DFT results

VPd2Te4 (#12) by r²SCAN -> magnitude of e²qQ/h at the V site 3.88 MHz, max. NQR freq. (V) 0.795 MHz
Ge7Si9 (#1) by r²SCAN -> density of states effective mass for electrons 0.72 m₀, CB effective density of states at 300 K 1.5e+19 cm^-3, energy separation to the next conduction band 0.04 eV, m_h 0.29 m₀, hole density-of-states effective mass 0.68 m₀, effective density of states at the valence band edge at 300 K 1.4e+19 cm^-3
CuRaNaF6 (#149) by r²SCAN -> modulus of the Cu atomic spin moment with SO coupling 1.22 Bohr magnetons
CdZnTe2 (Cm), Zn vacancy, site 2a at 0.49 0 0.49 by r²SCAN+rVV10 with HSE06 band edges -> number of unpaired electrons (q = +2) 0.00, number of unpaired electrons (q = 0) 0.00, number of unpaired electrons (q = -1) 1, number of unpaired electrons (q = -2) 0.00
antiferrodistortive strontium titanate, vacant titanium site by r²SCAN (remark: sensitive to the host's soft mode; the perfect host can distort, which the reference lacks; v_Ti can rearrange into a lower defect) -> metastable E(−1/−2) - E_VBM 0.69 eV, metastable E(−2/−3) - E_VBM 0.67 eV, metastable E(−3/−4) - E_VBM -0.08 eV
TaPaCrO6 (#15) by r²SCAN+U -> ΔH_f -3.1 eV atom⁻¹
RhLaSb (#62) by r²SCAN -> DOS at E_F with SOC 0.75 per eV per atom
Al2RaBr6 (#146) by rev-vdW-DF2 (remark: doubtful) -> reciprocal of the direction-averaged inverse hole effective mass 2.099 m₀
rhombohedral yttrium oxyfluoride by r²SCAN -> α_e 4.60, polaron binding energy E_pol (electron) 320 meV, Fröhlich α (holes) 6.70, average ħω_LO 65 meV
Ag4SrBa5 (#12) by r²SCAN -> magnetic moment per atom 0.0 μ_B/atom
zirconium molybdate (#164), uniaxial [11-20] strain of +2%, laterally clamped by r²SCAN+rVV10 (remark: doubtful) -> reciprocal of the direction-averaged inverse hole effective mass 3.207 m₀
(110) AuRbC2 surface (#123), t_film = 9.5 Å by HSE12+SOC -> computed smallest direct gap 3.060 eV
Al3Ga on an a-Al2O3 substrate by r²SCAN (remark: a learned potential made the glass) -> separated-electrode WF 4.18 eV, W_sep (unrelaxed) 1.58 J/m^2
La5ZnPb3 (P63/mcm) by r²SCAN -> shear elastic modulus 21.1 GPa, Young's modulus E 55.3 GPa, Poisson ratio (ν) 0.31, mass per unit volume 7.88 g/cm^3, bulk modulus (K) 47.3 GPa, universal anisotropy factor A_U 0.16
Sn8AgCuPd2 (#139) by r²SCAN -> mass per unit volume 7.948 g/cm^3, average nearest-neighbour interatomic distance 2.799 Å, unit cell dimension a 6.542 Å, lattice constant c 13.02 Å, mean interatomic distance between silver and its 8 nearest neighbouring atoms 2.894 Å, mean interatomic distance between copper and its 8 nearest neighbouring atoms 2.784 Å
Ga9Ag2Ca3 (#71) by r²SCAN -> unscreened plasma frequency 3.50 eV, root-mean-square Fermi velocity 7.33 ×10⁵ m/s, interconnect figure of merit ρλ 31.0 ×10⁻¹⁶ Ω m², lowest plasma frequency ω_p 2.71 eV, highest plasma frequency ω_p in any direction 4.35 eV, resistivity–mean free path product along the best axis 20.8 ×10⁻¹⁶ Ω m²